Simulation summary

AsP2Sb in P1, triclinic; PET-MAD-S 1.6+D3(BJ) (machine-learned potential) (remark: doubtful: it relaxed to a cell whose proportions differ from the given one's by over 8%); unit cell volume 92.82 Å³; number of formula units Z 1
CoZr2 in I4/mcm, tetragonal; HSE03; cell volume V 219.4 Å³; number of formula units Z 4; volume per atom 18.28 Å³